Simulation summary

formula  symmetry  theory  phonon-limited TCR at 300 K [% per K]
Hf6Al7  R-3m, #166  Ziman's formula (on r2SCAN's electron-phonon coupling, with PBEsol's spin-orbit correction)  0.365